| Crystal | Symmetry | Theory | Phonon free energy at 50 K [meV per atom] | Phonon free energy at 100 K [meV per atom] | Phonon free energy at 200 K [meV per atom] | Phonon free energy at 298 K [meV per atom] | Phonon free energy at 600 K [meV per atom] | Phonon free energy at 1000 K [meV per atom] |
|---|---|---|---|---|---|---|---|---|
| Cu₆InO₈ | Fm3̄m | r2SCAN | 64 | 62 | 54 | 38 | -48 | -219 |
| Ba₄Ir₃NbO₁₂ | R3̄m | r2SCAN | 58 | 55 | 43 | 23 | -77 | -266 |